Calculations on electron carriers in LiHSO4 [P2_1/c, No. 14] with r²SCAN with spin–orbit coupling yield a Seebeck coefficient S at T = 600 K and doping concentration 1e+18 cm⁻³ of -519 uV/K, a Seebeck coefficient S at T = 600 K and doping concentration 1e+19 cm⁻³ of -323 uV/K and a Seebeck coefficient S at T = 600 K and doping concentration 1e+20 cm⁻³ of -143 uV/K.
With r²SCAN+rVV10 shifted to the HSE06 gap, we obtain for C7H7ClCuNO [P2_1/c, No. 14] a theoretical energy difference ΔE (absorption onset minus band gap) of 0.15 eV, a direct absorption onset at α = 10 μm⁻¹ of 3.63 eV, an α_direct at λ = 589 nm of 0.00 per μm and an ideal solar cell efficiency for a 0.5 μm thick absorber with direct absorption only of 9.8 %.
Calculations on a neutral Ag_Pt center (site 3 of 3) in Pt5AgZn4 [P4/mmm, No. 123] (40-atom cell, μi = μi(pure element)) with PET-OMat-S (machine-learned potential) yield a formation energy of 0.3 eV.
Calculations on a thin film exposing the (110) face of Mg2Sc2MnS6 (slab thickness of about 10 Å, indexed in the ordered cell, S atoms nearest the surface replaced with Te) with GGA-PBEsol yield a magnetic moment of 0.5 μB per atom.